Calculated properties

CuPt3O6 in #65 / r²SCAN / slope of ln(magnetic moment) vs. ln(volume): 0.31 / modulus of hydrostatic compression: 218 GPa
Tm3Mn3Ga2Si in P-62m / r²SCAN (remark: 4f moments left out) / slope of ln(magnetic moment) vs. ln(volume): 0.60 / modulus of hydrostatic compression: 80.2 GPa
Ta4MoS10 in Cm / r2SCAN+rVV10 / slope of ln(magnetic moment) vs. ln(volume): 0.66 / modulus of hydrostatic compression: 39.1 GPa
NbPd5As in #123 / r²SCAN / slope of ln(magnetic moment) vs. ln(volume): 4.27 / modulus of hydrostatic compression: 172 GPa
CoPdSb2 in #164 / r²SCAN / slope of ln(magnetic moment) vs. ln(volume): 8.75 / modulus of hydrostatic compression: 117 GPa
Sc6MnZn5 in Immm / r²SCAN / slope of ln(magnetic moment) vs. ln(volume): 0.35 / modulus of hydrostatic compression: 77.3 GPa
MnIr2Al3 in #123 / r²SCAN / slope of ln(magnetic moment) vs. ln(volume): 1.57 / modulus of hydrostatic compression: 166 GPa
C15 Laves phase CeMg2 / r²SCAN / slope of ln(magnetic moment) vs. ln(volume): 0.71 / modulus of hydrostatic compression: 35.2 GPa
CeFeSi2 in P-1 / r²SCAN / slope of ln(magnetic moment) vs. ln(volume): 5.69 / modulus of hydrostatic compression: 87.9 GPa
ScTiRh in P4/nmm / r²SCAN / slope of ln(magnetic moment) vs. ln(volume): 0.06 / modulus of hydrostatic compression: 122 GPa
Ce6Mg23As in #225 / r²SCAN / slope of ln(magnetic moment) vs. ln(volume): 0.14 / modulus of hydrostatic compression: 39.8 GPa
Ba2YHfO6 in Fm-3m / r²SCAN / slope of ln(magnetic moment) vs. ln(volume): 0.48 / modulus of hydrostatic compression: 129 GPa
CoNiIrGa in #216 / r²SCAN / slope of ln(magnetic moment) vs. ln(volume): 0.88 / modulus of hydrostatic compression: 210 GPa
Mn2AsO6 in #150 / r2SCAN+U / slope of ln(magnetic moment) vs. ln(volume): 0.41 / modulus of hydrostatic compression: 195 GPa
Hf2ZrFe4Si4 in #71 / r²SCAN / slope of ln(magnetic moment) vs. ln(volume): 1.59 / modulus of hydrostatic compression: 153 GPa
ScFeCo2 in #166 / r²SCAN / slope of ln(magnetic moment) vs. ln(volume): 0.75 / modulus of hydrostatic compression: 147 GPa
Mo3Mn3B8 in #25 / r²SCAN / slope of ln(magnetic moment) vs. ln(volume): 1.85 / modulus of hydrostatic compression: 265 GPa
quadruple perovskite CaCu3Fe4O12 in Im-3 / r2SCAN+U / slope of ln(magnetic moment) vs. ln(volume): 0.19 / modulus of hydrostatic compression: 200 GPa
Y3Fe2Si3 in #63 / r²SCAN / slope of ln(magnetic moment) vs. ln(volume): 1.17 / modulus of hydrostatic compression: 91.7 GPa
La3Y4 in #139 / r²SCAN / slope of ln(magnetic moment) vs. ln(volume): 1.21 / modulus of hydrostatic compression: 31.5 GPa
Ag6CuF12 in R-3 / r²SCAN / slope of ln(magnetic moment) vs. ln(volume): 0.00 / modulus of hydrostatic compression: 66.9 GPa
CoRh2Ir2 in Immm / r²SCAN / slope of ln(magnetic moment) vs. ln(volume): 1.61 / modulus of hydrostatic compression: 293 GPa
Mn2CrTe6 in #162 / r2SCAN+rVV10 / slope of ln(magnetic moment) vs. ln(volume): 0.43 / modulus of hydrostatic compression: 32.2 GPa
Ti5CoGa4 in P4/mmm / r²SCAN / slope of ln(magnetic moment) vs. ln(volume): 3.69 / modulus of hydrostatic compression: 127 GPa